Simulation summary

HSE06 hybrid DFT gives Ba3Mg2Cu2P4 [P-3m1] a unit-cell volume of 265.8 Å³, a number of atoms in the cell of 11 and a volume per atom of 24.16 Å³.
PET-OMAD-S (machine-learned potential) gives KF [Fm-3m] a unit-cell volume of 149.7 Å³, a number of atoms in the cell of 8 and a volume per atom of 18.71 Å³.
DFT-LDA predicts that GaAlP$_2$ [#8] has a unit-cell volume of 317.9 Å³ and a number of formula units Z of 4.
revTPSS gives Fe$_2$BP$_3$O$_{12}$ [#176] a unit-cell volume of 424.8 Å³ and a number of atoms in the cell of 36.